First-principles data

bromine nitrate (NO3Br) (space group P212121, #19) | r2SCAN+rVV10 | vibrational free energy (50 K) 91 meV/atom | vibrational free energy (100 K) 88 meV/atom | vibrational free energy (200 K) 73 meV/atom | vibrational free energy (298 K) 52 meV/atom | vibrational free energy (600 K) -44 meV/atom | vibrational free energy (1000 K) -222 meV/atom
MgGeF4 (space group C2, #5) | r2SCAN+rVV10 | vibrational free energy (50 K) 52 meV/atom | vibrational free energy (100 K) 49 meV/atom | vibrational free energy (200 K) 36 meV/atom | vibrational free energy (298 K) 14 meV/atom | vibrational free energy (600 K) -91 meV/atom | vibrational free energy (1000 K) -287 meV/atom
monoclinic LaTaO4 (space group P21/c) | r²SCAN | vibrational free energy (50 K) 62 meV/atom | vibrational free energy (100 K) 60 meV/atom | vibrational free energy (200 K) 49 meV/atom | vibrational free energy (298 K) 30 meV/atom | vibrational free energy (600 K) -64 meV/atom | vibrational free energy (1000 K) -245 meV/atom
CrNbSe4S (space group P21/m, #11) | r2SCAN+rVV10 | vibrational free energy (50 K) 34 meV/atom | vibrational free energy (100 K) 31 meV/atom | vibrational free energy (200 K) 14 meV/atom | vibrational free energy (298 K) -14 meV/atom | vibrational free energy (600 K) -140 meV/atom | vibrational free energy (1000 K) -368 meV/atom
BiInS3 (space group P21/m, #11) | r2SCAN+rVV10 | vibrational free energy (50 K) 30 meV/atom | vibrational free energy (100 K) 25 meV/atom | vibrational free energy (200 K) 4 meV/atom | vibrational free energy (298 K) -28 meV/atom | vibrational free energy (600 K) -169 meV/atom | vibrational free energy (1000 K) -416 meV/atom
zinc phosphorus trisulfide (Zn2P2S6) (space group C2/m, #12) | r2SCAN+rVV10 | vibrational free energy (50 K) 47 meV/atom | vibrational free energy (100 K) 44 meV/atom | vibrational free energy (200 K) 29 meV/atom | vibrational free energy (298 K) 5 meV/atom | vibrational free energy (600 K) -109 meV/atom | vibrational free energy (1000 K) -317 meV/atom
Al6C3N2 (space group R-3m, #166) | r²SCAN | vibrational free energy (50 K) 90 meV/atom | vibrational free energy (100 K) 90 meV/atom | vibrational free energy (200 K) 86 meV/atom | vibrational free energy (298 K) 77 meV/atom | vibrational free energy (600 K) 17 meV/atom | vibrational free energy (1000 K) -114 meV/atom
octalithium stannate (Li8SnO6) (space group R-3, #148) | r²SCAN | vibrational free energy (50 K) 77 meV/atom | vibrational free energy (100 K) 76 meV/atom | vibrational free energy (200 K) 71 meV/atom | vibrational free energy (298 K) 60 meV/atom | vibrational free energy (600 K) -9 meV/atom | vibrational free energy (1000 K) -155 meV/atom
rubidium tetrachloroaurate (RbAuCl4) (space group C2/c, #15) | r2SCAN+rVV10 | vibrational free energy (50 K) 26 meV/atom | vibrational free energy (100 K) 19 meV/atom | vibrational free energy (200 K) -7 meV/atom | vibrational free energy (298 K) -44 meV/atom | vibrational free energy (600 K) -201 meV/atom | vibrational free energy (1000 K) -469 meV/atom
Mn3PdO8 (space group R-3m) | r2SCAN+U+rVV10 | vibrational free energy (50 K) 81 meV/atom | vibrational free energy (100 K) 80 meV/atom | vibrational free energy (200 K) 75 meV/atom | vibrational free energy (298 K) 64 meV/atom | vibrational free energy (600 K) -3 meV/atom | vibrational free energy (1000 K) -146 meV/atom
SnGe2As3 (space group C2/m, #12) | r2SCAN+rVV10 | vibrational free energy (50 K) 30 meV/atom | vibrational free energy (100 K) 25 meV/atom | vibrational free energy (200 K) 4 meV/atom | vibrational free energy (298 K) -28 meV/atom | vibrational free energy (600 K) -168 meV/atom | vibrational free energy (1000 K) -413 meV/atom
Ag2Al2Te3S (space group C2, #5) | r2SCAN+rVV10 | vibrational free energy (50 K) 29 meV/atom | vibrational free energy (100 K) 22 meV/atom | vibrational free energy (200 K) -3 meV/atom | vibrational free energy (298 K) -38 meV/atom | vibrational free energy (600 K) -190 meV/atom | vibrational free energy (1000 K) -450 meV/atom
CrP2Se6 (space group R3, #146) | r2SCAN+rVV10 | vibrational free energy (50 K) 34 meV/atom | vibrational free energy (100 K) 29 meV/atom | vibrational free energy (200 K) 9 meV/atom | vibrational free energy (298 K) -22 meV/atom | vibrational free energy (600 K) -159 meV/atom | vibrational free energy (1000 K) -399 meV/atom
CrAsSe (space group P213, #198) | r²SCAN | vibrational free energy (50 K) 35 meV/atom | vibrational free energy (100 K) 32 meV/atom | vibrational free energy (200 K) 16 meV/atom | vibrational free energy (298 K) -10 meV/atom | vibrational free energy (600 K) -133 meV/atom | vibrational free energy (1000 K) -355 meV/atom
calcium hafnate (CaHfO3) (space group R-3, #148) | r²SCAN | vibrational free energy (50 K) 62 meV/atom | vibrational free energy (100 K) 61 meV/atom | vibrational free energy (200 K) 52 meV/atom | vibrational free energy (298 K) 35 meV/atom | vibrational free energy (600 K) -54 meV/atom | vibrational free energy (1000 K) -227 meV/atom
KMgP (space group P4/nmm) | r²SCAN | vibrational free energy (50 K) 36 meV/atom | vibrational free energy (100 K) 33 meV/atom | vibrational free energy (200 K) 16 meV/atom | vibrational free energy (298 K) -10 meV/atom | vibrational free energy (600 K) -134 meV/atom | vibrational free energy (1000 K) -357 meV/atom
Sr2PtH6 (space group Cmce, #64) | r²SCAN | vibrational free energy (50 K) 130 meV/atom | vibrational free energy (100 K) 127 meV/atom | vibrational free energy (200 K) 117 meV/atom | vibrational free energy (298 K) 102 meV/atom | vibrational free energy (600 K) 30 meV/atom | vibrational free energy (1000 K) -110 meV/atom
huntite-type dysprosium aluminium borate | r²SCAN | vibrational free energy (50 K) 109 meV/atom | vibrational free energy (100 K) 108 meV/atom | vibrational free energy (200 K) 104 meV/atom | vibrational free energy (298 K) 94 meV/atom | vibrational free energy (600 K) 37 meV/atom | vibrational free energy (1000 K) -89 meV/atom
VSF3 (space group P21/c) | r2SCAN+U | vibrational free energy (50 K) 52 meV/atom | vibrational free energy (100 K) 50 meV/atom | vibrational free energy (200 K) 37 meV/atom | vibrational free energy (298 K) 15 meV/atom | vibrational free energy (600 K) -90 meV/atom | vibrational free energy (1000 K) -286 meV/atom
RbBa2(N3)5 (space group P2/c) | r²SCAN | vibrational free energy (50 K) 99 meV/atom | vibrational free energy (100 K) 96 meV/atom | vibrational free energy (200 K) 81 meV/atom | vibrational free energy (298 K) 58 meV/atom | vibrational free energy (600 K) -43 meV/atom | vibrational free energy (1000 K) -227 meV/atom
Ca6GeO8 (space group Fm-3m, #225) | r²SCAN | vibrational free energy (50 K) 60 meV/atom | vibrational free energy (100 K) 59 meV/atom | vibrational free energy (200 K) 51 meV/atom | vibrational free energy (298 K) 36 meV/atom | vibrational free energy (600 K) -50 meV/atom | vibrational free energy (1000 K) -219 meV/atom
palladium metaarsenate (PdAs2O6) (space group P-31m, #162) | r²SCAN | vibrational free energy (50 K) 80 meV/atom | vibrational free energy (100 K) 79 meV/atom | vibrational free energy (200 K) 73 meV/atom | vibrational free energy (298 K) 60 meV/atom | vibrational free energy (600 K) -11 meV/atom | vibrational free energy (1000 K) -160 meV/atom
VS3 (space group P21/m, #11) | r2SCAN+rVV10 | vibrational free energy (50 K) 49 meV/atom | vibrational free energy (100 K) 47 meV/atom | vibrational free energy (200 K) 36 meV/atom | vibrational free energy (298 K) 15 meV/atom | vibrational free energy (600 K) -88 meV/atom | vibrational free energy (1000 K) -282 meV/atom
Ce2MnN3 (space group Immm, #71) | r²SCAN | vibrational free energy (50 K) 55 meV/atom | vibrational free energy (100 K) 53 meV/atom | vibrational free energy (200 K) 43 meV/atom | vibrational free energy (298 K) 24 meV/atom | vibrational free energy (600 K) -72 meV/atom | vibrational free energy (1000 K) -257 meV/atom
ZnSnSbP (space group Cc, #9) | r2SCAN+rVV10 | vibrational free energy (50 K) 31 meV/atom | vibrational free energy (100 K) 26 meV/atom | vibrational free energy (200 K) 5 meV/atom | vibrational free energy (298 K) -26 meV/atom | vibrational free energy (600 K) -166 meV/atom | vibrational free energy (1000 K) -410 meV/atom
Co2O(PO4) (space group I41/amd) | r2SCAN+U | vibrational free energy (50 K) 80 meV/atom | vibrational free energy (100 K) 79 meV/atom | vibrational free energy (200 K) 72 meV/atom | vibrational free energy (298 K) 57 meV/atom | vibrational free energy (600 K) -21 meV/atom | vibrational free energy (1000 K) -177 meV/atom
FePd2O6 (space group P-31m, #162) | r2SCAN+rVV10 | vibrational free energy (50 K) 73 meV/atom | vibrational free energy (100 K) 72 meV/atom | vibrational free energy (200 K) 65 meV/atom | vibrational free energy (298 K) 51 meV/atom | vibrational free energy (600 K) -24 meV/atom | vibrational free energy (1000 K) -180 meV/atom
Sr3Ni2O6 (space group R-3c) | r2SCAN+U | vibrational free energy (50 K) 58 meV/atom | vibrational free energy (100 K) 56 meV/atom | vibrational free energy (200 K) 46 meV/atom | vibrational free energy (298 K) 28 meV/atom | vibrational free energy (600 K) -65 meV/atom | vibrational free energy (1000 K) -244 meV/atom
Th3P4-type Nd3Te4 | r2SCAN+rVV10 | vibrational free energy (50 K) 15 meV/atom | vibrational free energy (100 K) 7 meV/atom | vibrational free energy (200 K) -24 meV/atom | vibrational free energy (298 K) -68 meV/atom | vibrational free energy (600 K) -246 meV/atom | vibrational free energy (1000 K) -543 meV/atom
yttrium thiophosphate (YPS4) (space group P-1, #2) | r2SCAN+rVV10 | vibrational free energy (50 K) 48 meV/atom | vibrational free energy (100 K) 45 meV/atom | vibrational free energy (200 K) 30 meV/atom | vibrational free energy (298 K) 7 meV/atom | vibrational free energy (600 K) -105 meV/atom | vibrational free energy (1000 K) -311 meV/atom
cesium hexafluoroarsenate (CsAsF6) (space group R-3, #148) | r²SCAN | vibrational free energy (50 K) 56 meV/atom | vibrational free energy (100 K) 51 meV/atom | vibrational free energy (200 K) 33 meV/atom | vibrational free energy (298 K) 6 meV/atom | vibrational free energy (600 K) -111 meV/atom | vibrational free energy (1000 K) -323 meV/atom
rubidium cadmium chloride (RbCdCl3) (space group Pnma, #62) | r2SCAN+rVV10 | vibrational free energy (50 K) 23 meV/atom | vibrational free energy (100 K) 17 meV/atom | vibrational free energy (200 K) -9 meV/atom | vibrational free energy (298 K) -45 meV/atom | vibrational free energy (600 K) -202 meV/atom | vibrational free energy (1000 K) -470 meV/atom